Simulation summary

K2Sc2PaS6 (C2/m, monoclinic) by r2SCAN+rVV10 → average volume of potassium atoms by Bader partitioning 21.6 Å3, average volume of scandium atoms by Bader partitioning 10.3 Å3, average volume of protactinium atoms by Bader partitioning 19.8 Å3, average volume of sulfur atoms by Bader partitioning 32.5 Å3
omega-phase Ti, 300 K by r2SCAN meta-GGA → median phonon MFP for thermal transport 29 nm, median group velocity of heat-carrying phonons 3.3 km s⁻¹, median relaxation time of heat-carrying phonons 8.7 ps
K3TcO2(CN)4 (P-1, triclinic) by r2SCAN meta-GGA → dimensionless Fröhlich hole–phonon coupling constant 20.3, average LO phonon energy 28 meV
Ba2Co2ClF7 (P2_1/m, monoclinic) by r2SCAN+U and HSE06 → electronic dielectric constant 2.55, ionic dielectric constant 7.34, RI 1.60, linear birefringence 0.050, reflectance in the transparent region below the gap 0.053, α_el 15.5 Å³ per formula unit
C49 ZrSi2, at 6 gigapascals by HSE06 hybrid DFT → calculated band gap 0.0 eV; vs experiment: ZrSi2 (Cmcm) at ambient pressure: band gap 0 eV (metallic, no gap)
CaBiSe3 (C2/m) by DFT-LDA (remark: doubtful: it includes the strain energy of another functional's geometry) → formation energy from the elements -0.8 eV atom⁻¹
GaAlB2N4 (Amm2), +1.6% biaxial strain in the (001) plane by DD-PBE0 → calculated band gap 4.6 eV
SrYCuS3 (Cmcm, orthorhombic) by r2SCAN meta-GGA (remark: elastically unstable) → elastic constant C11 142 GPa, elastic constant C12 38.4 GPa, elastic constant C13 25.8 GPa, elastic constant C22 91.5 GPa, elastic constant C23 33.4 GPa, elastic constant C33 115 GPa
Cd2InPaO6 (R3, rhombohedral) by r2SCAN meta-GGA → mean Bader charge on cadmium atoms 1.30 e, mean Bader charge on indium atoms 2.00 e, mean Bader charge on protactinium atoms 2.95 e, mean Bader charge on oxygen atoms -1.26 e
orthorhombic YAlO3(100) on top of bixbyite Lu2O3(110) by r2SCAN+rVV10 → work of separation 1.99 J/m², d_min (film–substrate) 2.14 Å, interface dipole barrier 0.95 eV
RaV(PO4)2 (C2/m, monoclinic) by r2SCAN+U shifted to the HSE06 gap → refractive index at 16° from [001] at a wavelength of 589 nm 1.80, refractive index along the b axis at 589 nm 1.82, 589 nm refractive index along an indicatrix axis inclined at 21° to a 1.95
M'-YTaO4 (P2/c, monoclinic), O_i, at the allowed chemical potentials that minimize its formation energy by r2SCAN with HSE06 band edges → formation energy for E_F in the middle of the band gap 2.18 eV
NaPaSe2 (R-3m, rhombohedral) by r2SCAN+rVV10 → density of states at the Fermi level 0.41 per eV per atom
KNaHOCl (Pm, monoclinic) by r2SCAN+D3(BJ) (remark: doubtful: it includes the strain energy of another functional's geometry) → energy of mixing ΔE_mix (reference states: K2HOCl and Na2HOCl, both in space group P21/m) 10.88 meV/atom
GaSe (P-6m2, hexagonal), V_Ga, 2g site at (0, 0, 0.08), under growth conditions most favorable to the defect by r2SCAN+rVV10 with HSE06 band edges (remark: further charges may be stable) → formation energy for E_F in the middle of the band gap 1.55 eV
rutile SnO2 (P4_2/mnm, tetragonal), Mg_Sn by HSE06 hybrid DFT (remark: shallow levels aren't counted) → lowest stable charge state -2 e
Sr3In2Ga3 (Cmcm, orthorhombic) by r2SCAN meta-GGA → elastic constant C11 77.4 GPa, elastic constant C12 29.3 GPa, elastic constant C13 22.0 GPa, elastic constant C22 75.0 GPa, elastic constant C23 19.7 GPa, elastic constant C33 75.5 GPa
Na2Li(NH2)3 (P4_2/m, tetragonal) by r2SCAN meta-GGA → static dielectric constant 16
Sc3Co2Si3 (Cmcm, orthorhombic), (010) surface plane, terminated by 2 Sc, with 2 Si beneath by r2SCAN meta-GGA → electron work function 3.3 eV
Zr2PdPtCu2Al2 (P-4m2, tetragonal) by r2SCAN meta-GGA → Zr-4d N(E_F) per eV per Zr atom 0.71, Pd-4d N(E_F) per eV per Pd atom 0.14, Pt-5d N(E_F) per eV per Pt atom 0.24, Cu-3d N(E_F) per eV per Cu atom 0.16, Al-3p N(E_F) per eV per Al atom 0.28
WTe3O12 (P-1) by r2SCAN+rVV10 → V/N 12 Å³/atom
LiAl(PO4)(OH) (P-1) by r2SCAN meta-GGA → upper limit of the phonon spectrum 3573 cm^-1, highest Γ-point LO phonon wavenumber 3573 cm^-1, DOS-weighted average phonon frequency ω_av 655 cm^-1, Debye temperature θ_D from the average phonon frequency 1257 K, largest gap in the vibrational density of states (VDOS) 2307 cm^-1, phonon zero-point energy E_ZP 121.8 meV/atom
CaBr2·6H2O (P321), Se on Br's site, in the growth that favours it most by r2SCAN+rVV10 with HSE06 band edges → formation energy for E_F in the middle of the band gap 0.76 eV
TiFeAl (Cmcm) by r2SCAN meta-GGA → EFG V_zz (Al) -1.77 ×10²¹ V/m², Al-site field-gradient asymmetry parameter 0.31, absolute value of the nuclear quadrupole coupling constant of aluminum 6.28 MHz, highest Al NQR frequency 1.85 MHz
C10H14CdN8O2 (P-1, triclinic) by r2SCAN+rVV10 → bulk modulus divided by modulus of rigidity 2.54, longitudinal elastic wave velocity (v_l) 3.41 km s⁻¹, transverse acoustic velocity 1.73 km s⁻¹, mean sound velocity v_m 1.94 km s⁻¹, Debye temperature (Θ_D) 269 K, κ_L,min 0.82 W/mK
cubic TaN(100) on top of orthorhombic MgB7(010) by r2SCAN+rVV10 (remark: this method failed a lab check: work of separation) → work of separation 1.90 J/m²
NaCu3F7 (C2/c), at 300 K by r2SCAN meta-GGA → κ_lat (a axis) 2.0 W/mK, lattice thermal conductivity along the b axis 1.2 W/mK, c-axis phonon thermal conductivity k_ph 2.3 W/mK
AlPOSe3 (P1, triclinic) by DFT (PBEsol) → average ε_∞ 5.636, mean long-wavelength refractive index 2.374
AgZnAl (P3m1, trigonal) by r2SCAN meta-GGA → bulk modulus divided by modulus of rigidity 2.88, longitudinal elastic wave velocity (v_l) 4.54 km s⁻¹, transverse acoustic velocity 2.21 km s⁻¹, mean sound velocity v_m 2.48 km s⁻¹, Debye temperature (Θ_D) 295 K, κ_L,min 0.79 W/mK
Ba2YSe3 (C2/m, monoclinic) by r2SCAN+rVV10 → real relative permittivity (n² − k²) at 633 nm 2.5, absorptive part ε_2 of the complex permittivity for 633 nm light 0.42
B3 AlSb(100) on top of chalcopyrite CuInTe2(001), fit 3 by r2SCAN+rVV10 → work of separation 2.08 J/m², d_min (film–substrate) 2.53 Å, interface dipole barrier -0.361 eV
AuInZrTe3 (P2_1/m, monoclinic) by r2SCAN+rVV10 → ∂E_g/∂p -67.3 meV/GPa, calculated derivative of the band gap with respect to ln V 2.29 eV, calculated dE_g^dir/d ln V 1.95 eV, bulk modulus of elasticity 34.1 GPa